First-principles data

formula & space group & method & result \\
\hline
TaNb2B6 & P6/mmm, No. 191 & DFT (r2SCAN) & Ta 5d PDOS at EF (states/eV/Ta atom) 0.55; Nb 4d PDOS at EF (states/eV/Nb atom) 0.75; B 2p PDOS at EF (states/eV/B atom) 0.11 \\
CaRh3As2 & C2/m & DFT (r2SCAN) & Ca 3d PDOS at EF (states/eV/Ca atom) 0.16; Rh 4d PDOS at EF (states/eV/Rh atom) 0.47; As 4s PDOS at EF (states/eV/As atom) 0.019; As 4p PDOS at EF (states/eV/As atom) 0.25 \\
La15Rh5Cd2 & R3m, No. 160 & DFT (r2SCAN) & La 5d PDOS at EF (states/eV/La atom) 1.03; La 4f PDOS at EF (states/eV/La atom) 0.091; Rh 4d PDOS at EF (states/eV/Rh atom) 0.23; Cd 4d PDOS at EF (states/eV/Cd atom) 0.011 \\
CuCrTaS4 & Imma, No. 74 & DFT (r2SCAN) & Cu 3d PDOS at EF (states/eV/Cu atom) 0.063; Cr 3d PDOS at EF (states/eV/Cr atom) 0.38; Ta 5d PDOS at EF (states/eV/Ta atom) 1.25; S 3p PDOS at EF (states/eV/S atom) 0.10 \\
Ba3Cu2As4 & C2/m, No. 12 & r2SCAN+rVV10 & Ba 5d PDOS at EF (states/eV/Ba atom) 0.022; Cu 3d PDOS at EF (states/eV/Cu atom) 0.019; As 4s PDOS at EF (states/eV/As atom) 0.002; As 4p PDOS at EF (states/eV/As atom) 0.059 \\
GdAuIn & P-62m & DFT (r2SCAN) & Gd 5d PDOS at EF (states/eV/Gd atom) 0.54; Gd 4f PDOS at EF (states/eV/Gd atom) 0.029; Au 5d PDOS at EF (states/eV/Au atom) 0.053; In 5s PDOS at EF (states/eV/In atom) 0.021; In 5p PDOS at EF (states/eV/In atom) 0.29 \\
CoRhTe6 & R-3 & DFT (r2SCAN) & Co 3d PDOS at EF (states/eV/Co atom) 0.41; Rh 4d PDOS at EF (states/eV/Rh atom) 0.28; Te 5s PDOS at EF (states/eV/Te atom) 0.025; Te 5p PDOS at EF (states/eV/Te atom) 0.34 \\
Rh6IrZn & C2/m, No. 12 & DFT (r2SCAN) & Rh 4d PDOS at EF (states/eV/Rh atom) 1.07; Ir 5d PDOS at EF (states/eV/Ir atom) 1.12; Zn 3d PDOS at EF (states/eV/Zn atom) 0.024 \\
La2Au4Zn3Ga & P-4m2, No. 115 & DFT (r2SCAN) & La 5d PDOS at EF (states/eV/La atom) 1.30; La 4f PDOS at EF (states/eV/La atom) 0.13; Au 5d PDOS at EF (states/eV/Au atom) 0.074; Zn 3d PDOS at EF (states/eV/Zn atom) 0.010; Ga 4s PDOS at EF (states/eV/Ga atom) 0.036; Ga 4p PDOS at EF (states/eV/Ga atom) 0.55 \\
Nb6V3Ni3C2 & Imm2, No. 44 & DFT (r2SCAN) & Nb 4d PDOS at EF (states/eV/Nb atom) 0.61; V 3d PDOS at EF (states/eV/V atom) 0.72; Ni 3d PDOS at EF (states/eV/Ni atom) 0.56; C 2p PDOS at EF (states/eV/C atom) 0.067 \\
Y3Pt2Ga4 & C2/m, No. 12 & DFT (r2SCAN) & Y 4d PDOS at EF (states/eV/Y atom) 0.37; Pt 5d PDOS at EF (states/eV/Pt atom) 0.14; Ga 4s PDOS at EF (states/eV/Ga atom) 0.016; Ga 4p PDOS at EF (states/eV/Ga atom) 0.23 \\
Pd2Au3In & Fddd, No. 70 & DFT (r2SCAN) & Pd 4d PDOS at EF (states/eV/Pd atom) 0.24; Au 5d PDOS at EF (states/eV/Au atom) 0.094; In 5s PDOS at EF (states/eV/In atom) 0.10; In 5p PDOS at EF (states/eV/In atom) 0.38 \\
YMnNiSi2 & I-4m2 & DFT (r2SCAN) & Y 4d PDOS at EF (states/eV/Y atom) 0.32; Mn 3d PDOS at EF (states/eV/Mn atom) 0.59; Ni 3d PDOS at EF (states/eV/Ni atom) 0.55; Si 3p PDOS at EF (states/eV/Si atom) 0.21 \\
Sr3Rh4Ge4 & Immm, No. 71 & DFT (r2SCAN) & Sr 4d PDOS at EF (states/eV/Sr atom) 0.27; Rh 4d PDOS at EF (states/eV/Rh atom) 0.41; Ge 4s PDOS at EF (states/eV/Ge atom) 0.028; Ge 4p PDOS at EF (states/eV/Ge atom) 0.40 \\
AlB2-type vanadium diboride & - & DFT (r2SCAN) & V 3d PDOS at EF (states/eV/V atom) 1.05; B 2p PDOS at EF (states/eV/B atom) 0.057 \\
PdCu3Al2 & C2/m, No. 12 & DFT (r2SCAN) & Pd 4d PDOS at EF (states/eV/Pd atom) 0.18; Cu 3d PDOS at EF (states/eV/Cu atom) 0.10; Al 3p PDOS at EF (states/eV/Al atom) 0.34 \\
LuTe3 & Cmcm & r2SCAN+rVV10 & Lu 5d PDOS at EF (states/eV/Lu atom) 0.037; Lu 4f PDOS at EF (states/eV/Lu atom) 0.001; Te 5s PDOS at EF (states/eV/Te atom) 0.017; Te 5p PDOS at EF (states/eV/Te atom) 0.23 \\
Ta2V3Ir & P63/mmc & DFT (r2SCAN) & Ta 5d PDOS at EF (states/eV/Ta atom) 0.66; V 3d PDOS at EF (states/eV/V atom) 0.89; Ir 5d PDOS at EF (states/eV/Ir atom) 0.63 \\
Ba8As5O & I-4, No. 82 & r2SCAN+rVV10 & Ba 5d PDOS at EF (states/eV/Ba atom) 0.23; As 4s PDOS at EF (states/eV/As atom) 0.005; As 4p PDOS at EF (states/eV/As atom) 1.46; O 2p PDOS at EF (states/eV/O atom) 0.049 \\
Ni5Pd3 & P4/mmm, No. 123 & DFT (r2SCAN) & Ni 3d PDOS at EF (states/eV/Ni atom) 1.20; Pd 4d PDOS at EF (states/eV/Pd atom) 0.68 \\
LaAu4Al8Si & P4mm & DFT (r2SCAN) & La 5d PDOS at EF (states/eV/La atom) 0.59; La 4f PDOS at EF (states/eV/La atom) 0.12; Au 5d PDOS at EF (states/eV/Au atom) 0.045; Al 3p PDOS at EF (states/eV/Al atom) 0.23; Si 3p PDOS at EF (states/eV/Si atom) 0.20 \\
ScRuP & P-62m, No. 189 & DFT (r2SCAN) & Sc 3d PDOS at EF (states/eV/Sc atom) 0.33; Ru 4d PDOS at EF (states/eV/Ru atom) 0.38; P 3p PDOS at EF (states/eV/P atom) 0.085 \\
Mg14CrAl & P-6m2, No. 187 & DFT (r2SCAN) & Cr 3d PDOS at EF (states/eV/Cr atom) 0.42; Al 3p PDOS at EF (states/eV/Al atom) 0.45 \\
Ti4NSe5 & C2/m, No. 12 & DFT (r2SCAN) & Ti 3d PDOS at EF (states/eV/Ti atom) 0.87; N 2p PDOS at EF (states/eV/N atom) 0.038; Se 4p PDOS at EF (states/eV/Se atom) 0.23 \\